First-principles data

At the PBE+D3(BJ) level, SnNbSeS₃ [Pm] shows a volume of the unit cell (6 atoms) of 131.9 Å³.